Computed values

Task: estimate the PET-OMAD-S (machine-learned potential) result for cubic W3Pt in #223 ((001) plane strained biaxially by +2%, remaining dimensions unchanged).
Answer: strain energy per atom 26.56 meV atom⁻¹ and average in-plane stress (σ_xx + σ_yy)/2 (tensile > 0) 13.06 GPa

Q: What does r2SCAN give for orthorhombic LaCoN3 in #65?
A: The plasma frequency is 1.72 eV, the square root of the mean-square Fermi velocity is 2.75 ×10⁵ m/s, the figure of merit ρ_0λ is 53.0 ×10⁻¹⁶ Ω m², the lowest free-carrier plasma energy is 1.13 eV, the largest principal plasma frequency is 2.43 eV and the product of resistivity and electron mean free path along the most favourable axis is 32.1 ×10⁻¹⁶ Ω m².

Q: What does r2SCAN give for tetragonal Ti3Pd4Sb4 in #121?
A: The elastic tensor component C11 is 155 GPa, the elastic tensor component C12 is 101 GPa, the elastic tensor component C13 is 97.7 GPa, the elastic tensor component C33 is 153 GPa, the elastic tensor component C44 is 50.0 GPa and the elastic tensor component C66 is 54.8 GPa.

Task: estimate the r2SCAN result for tetragonal Ca2Au4Ga3Al in #115.
Answer: ε_2^inter(3 eV) 5.7 and ε_2^inter(5 eV) 5.7

Task: estimate the r2SCAN result for Sc6AsTe3S2 in C2/m.
Answer: position of the reflectivity dip 460 nm and reflectivity at the bottom of the spectral dip 26 %

Q: What does r2SCAN shifted to the HSE06 gap give for Cs2YF5 in P4/mmm?
A: The RI (long-wavelength limit) is 1.43, the clamped-ion dielectric permittivity ε(∞) is 2.04, the index of refraction n for 589 nm light is 1.44, the optical anisotropy Δn in the long-wavelength limit is 0.007, the birefringence Δn at 589 nm is 0.007 and the Abbe number V_d is 83.

Task: estimate the r2SCAN result for cubic MgRhZn4 in #216.
Answer: calculated band gap 0.00 eV

Task: estimate the HSE06 result for a nearest-neighbor Zr_Si–C_O pair in low quartz (SiO2) (remark: C_O–Zr_Si(-1) has rearranged away from the named sites).
Answer: binding energy of the complex (positive = bound) for C_O⁻ + Zr_Si⁰ ⇌ (C_O-Zr_Si)⁻ 0.52 eV

Q: What does r2SCAN with HSE06 band edges give for the point defect Zr_Lu in orthorhombic LaLuO3 (defect formation energy minimized over growth conditions) (remark: further charges may be stable)?
A: The defect formation energy of the +1 charge state for E_F at the valence band edge is -4.33 eV, the defect formation energy of the 0 charge state for E_F at the valence band edge is 0.78 eV, the defect formation energy of the -1 charge state for E_F at the valence band edge is 6.16 eV, the defect formation energy of the -2 charge state for E_F at the valence band edge is 11.52 eV and the defect formation energy of the -3 charge state for E_F at the valence band edge is 17.08 eV.

Task: estimate the vdW-DF-cx result for orthorhombic YSc3Sb3Te in #74.
Answer: near-Fermi-level density of states (DOS, window half-width ≈ 0.4 eV) 0.373 states/eV per atom

Task: estimate the HSE06 result for monoclinic Sr2La3PaN6 in #12.
Answer: calculated smallest direct gap 1.65 eV, calculated E_gap with SO coupling 1.44 eV and calculated minimum direct band gap with spin-orbit coupling 1.44 eV

Task: estimate the r2SCAN result for Sc4Pd2CuAu in R-3m.
Answer: ε_2^inter(3 eV) 6.2 and ε_2^inter(5 eV) 10

Task: estimate the strained cells' stresses (r2SCAN+rVV10) result for Li6BaBi2Te in R3m (temperature: 600, bands: hse06, carriers: electrons, doping: 19).
Answer: longitudinal (P-wave) modulus fed into AMSET 57 GPa

Task: estimate the r2SCAN+U+rVV10 result for RbIn2TiBr6 in P-1.
Answer: spontaneous magnetization 0.034 T

Task: estimate the r2SCAN+SOC result for monoclinic Sr6As3ICl2 in #12.
Answer: heat of formation -1.89 eV/atom

Q: What does HSE06 give for Cd2Zn3SSe4 in R3m (-4.5% biaxial strain in the (11-20) plane)?
A: The calculated direct band gap is 1.822 eV, the strain energy per atom is 32.35 meV atom⁻¹ and the average in-plane stress (σ_xx + σ_yy)/2 (tensile > 0) is -4.611 GPa.

Task: estimate the r2SCAN result for orthorhombic Y5Si2As2 in #64.
Answer: ε_2^inter(0.5 eV) 32, ε_2^inter(0.75 eV) 17, ε_2^inter(1 eV) 14, ε_2^inter(1.25 eV) 8.7, ε_2^inter(1.5 eV) 11 and ε_2^inter(2 eV) 14

Q: What does r2SCAN give for tetragonal Fe2NiPtN in #123?
A: The elastic tensor component C11 is 349 GPa, the elastic tensor component C12 is 137 GPa, the elastic tensor component C13 is 157 GPa, the elastic tensor component C33 is 378 GPa, the elastic tensor component C44 is 90.5 GPa and the elastic tensor component C66 is 20.0 GPa.

Q: What does r2SCAN give for hexagonal BaRh6Ge4 in #187?
A: The n(Ba 5p) per atom summed over filled states is 5.9, the barium 5p band centre (filled states only, Fermi level at zero) is -12.84 eV, the n(Rh 4d) per atom summed over filled states is 8.4, the rhodium 4d band centre (filled states only, Fermi level at zero) is -2.43 eV, the n(Ge 4s) per atom summed over filled states is 1.4 and the germanium 4s band centre (filled states only, Fermi level at zero) is -9.16 eV.

Task: estimate the r2SCAN result for tetragonal Sc3AuC in #140.
Answer: V_zz(C) -0.01 ×10²¹ V/m²

Q: What does r2SCAN give for tetragonal La2AgO2 in #139?
A: The elastic tensor component C11 is 120 GPa, the elastic tensor component C12 is 44.0 GPa, the elastic tensor component C13 is 34.9 GPa, the elastic tensor component C33 is 90.6 GPa, the elastic tensor component C44 is 8.2 GPa and the elastic tensor component C66 is 52.4 GPa.

Task: estimate the r2SCAN result for monoclinic Ce2CoGe in #11.
Answer: net magnetization 0.28 μB/atom

Q: What does r2SCAN give for monoclinic GdP5 in #11 (evaluated at temperature T = 300 K)?
A: The intragrain lattice thermal conductivity along a for a grain size of 100 nm is 2.9 W/m-K, the single-grain lattice thermal conductivity κ_l (b axis, 100 nm grain) is 4.9 W/m-K and the c-axis lattice thermal conductivity of a single 100 nm grain is 3.8 W/m-K.

Q: What does r2SCAN shifted to the HSE06 gap give for monoclinic AgCuF3 in #12?
A: The RI (long-wavelength limit) is 1.77, the clamped-ion dielectric permittivity ε(∞) is 3.14, the index of refraction n for 589 nm light is 1.83, the optical anisotropy Δn in the long-wavelength limit is 0.172, the birefringence Δn at 589 nm is 0.229 and the Abbe number V_d is 14.